Simulation summary

Crystal	Space group	Case	Method	Result
Sr3V1.5P0.5O8	R-3m	random-alloy phase	DFT-HSE06	band gap from the valence band maximum to the conduction band edge near k = (0.38, 0, 1.13) 5.44 eV; energy gap to the conduction band edge at the Γ point 5.57 eV
Zn0.875Cd0.125GeAs2	I-42d	random-alloy phase	DFT-HSE06	gap from the valence-band maximum to the conduction-band edge at zone-boundary k = (0.5, 0.5, 0) 1.31 eV
Ag2.25Cu0.75PSe4	Pmn21	random-alloy phase	DFT-HSE06	band gap from the valence band maximum to the conduction band edge near k = (0, 0, 0.37) 1.71 eV
Sn0.625Ge0.375S	Pnma	random-alloy phase	DFT-HSE06	energy gap to the conduction band edge at the Γ point 1.59 eV; band gap from the valence band maximum to the conduction band edge near k = (0, 0.38, 0.22) 1.65 eV; band gap from the valence band maximum to the conduction band edge near k = (0, 0.48, 0.09) 1.68 eV
MgSiAs1.5P0.5	I-42d	random-alloy phase	DFT-HSE06	band gap from the valence band maximum to the conduction band edge near k = (0.1, 0, 1) 2.19 eV
Ba4Nb0.75Ta1.25O9	P63/m	random alloy	DFT-HSE06	energy gap to the conduction band edge at the Γ point 5.58 eV